Computed values

[r2SCAN+rVV10] rhombohedral Ba2 Pd1 Te1 in #166: volume of the unit cell (hexagonal axes) = 461.3 Å³, number of atoms in the cell = 12
[r2SCAN+rVV10] monoclinic Co2 Hf1 Mo1 Si2 in #11: unit cell volume (Z = 2) = 157.9 Å³